DFT results

Within HSE, orthorhombic MgPb2As2 in Cmc21, no. 36 is found to have a calculated bandgap energy of 0.34 eV.
rhombohedral NaFe3(CO3)4 in R32, no. 155 was studied in HSE, where its calculated bandgap energy equals 0.00 eV.
Within HSE, cubic Li3Cu in Fm-3m, no. 225 is found to have a calculated bandgap energy of 0.00 eV.
Within MS2, tetragonal TaVSi2P2 in P4mm, no. 99 (on the lattice of TaVSi2As2) is found to have a calculated bandgap energy of 0.00 eV.
hexagonal Fr3Sb in P63/mmc, no. 194 was studied in HSE, where its calculated bandgap energy equals 0.07 eV.
Within HSE, triclinic SrCa7Mn7TiO21 in P1, no. 1 is found to have a calculated bandgap energy of 0.00 eV.
Within r²SCAN, monoclinic K3Pu2TiS6 in C2/m, no. 12 is found to have a calculated bandgap energy of 0.36 eV.
Within HSE, tetragonal CoFeRhO4 in P4122, no. 91 is found to have a calculated bandgap energy of 2.57 eV.
monoclinic RbAgBiF5 in C2/c, no. 15 was studied in HSE, where its calculated bandgap energy equals 4.56 eV.
Within HSE, monoclinic Li2Ga7 in Cm, no. 8 is found to have a calculated bandgap energy of 0.33 eV.
Within LC-ωPBE, monoclinic Bi2TaPO8 in P2/c, no. 13 is found to have a calculated bandgap energy of 10.29 eV.
Within DD-RSH-CAM, CTe2 in Pa-3 is found to have a calculated bandgap energy of 2.68 eV.
Within HSE, tetragonal Ti2IrRhSb2 in P-4m2, no. 115 is found to have a calculated bandgap energy of 1.64 eV.
hexagonal Rb2GeF6 in P63mc, no. 186 was studied in HSE06 with spin-orbit coupling, where its calculated bandgap energy equals 8.82 eV.
tetragonal Ag5Al in P4/mmm, no. 123 (+1.5% uniaxial strain along [100], other dimensions held) was studied in HSE, where its calculated bandgap energy equals 0.00 eV.
Within HSE, triclinic Na7In3Se8 in P-1, no. 2 is found to have a calculated bandgap energy of 2.10 eV.
Within HSE, triclinic C8H8Ag2CoN6O11 in P-1, no. 2 is found to have a calculated bandgap energy of 3.45 eV.
monoclinic Cs2AcPaS4 in P2/m, no. 10 was studied in r2SCAN+rVV10, where its calculated bandgap energy equals 0.00 eV.
Within r²SCAN, tetragonal SrAgF4 in I41/a, no. 88 is found to have a calculated bandgap energy of 1.26 eV.
orthorhombic MgFeTi4O10 in Amm2, no. 38 was studied in HSE, where its calculated bandgap energy equals 1.97 eV.
triclinic AlAsSSe3 in P1, no. 1 (+1.6% uniaxial strain along [010]) was studied in r2SCAN+D3(BJ), where its calculated bandgap energy equals 1.33 eV.
cubic Rb2AgLuI6 in Fm-3m, no. 225 was studied in HSE, where its calculated bandgap energy equals 3.25 eV.
Within MS-B86bl, rhombohedral CrIr2Pd(11-20) in R-3m, no. 166 (8.0 Å film) is found to have a calculated bandgap energy of 0.00 eV.
Within HSE, tetragonal Sc2IrAuC in P4/mmm, no. 123 is found to have a calculated bandgap energy of 0.00 eV.
Within HSE, Na2Co(CO3)2 in P-1 is found to have a calculated bandgap energy of 4.72 eV.
tetragonal TiNb2Cd in P42/mmc, no. 131 was studied in r2SCAN-L, where its calculated bandgap energy equals 0.00 eV.
Within rVV10, monoclinic C28H32CdO9 in C2, no. 5 (remark: doubtful: the cell isn't fully relaxed) is found to have a calculated bandgap energy of 2.76 eV.
hexagonal NaGeP in P63mc, no. 186 was studied in HSE, where its calculated bandgap energy equals 1.20 eV.
La6P2SeS3 in C2/m was studied in HSE, where its calculated bandgap energy equals 0.00 eV.
rhombohedral La3GdHf4O14 in R-3m, no. 166 was studied in r²SCAN, where its calculated bandgap energy equals 4.26 eV.
Within HSE06+D3(BJ), trigonal HfZrTiSe6 in P3m1, no. 156 is found to have a calculated bandgap energy of 0.29 eV.
triclinic C4H5BrN2O in P-1, no. 2 (at 2 GPa) was studied in DFT-LDA, where its calculated bandgap energy equals 3.43 eV.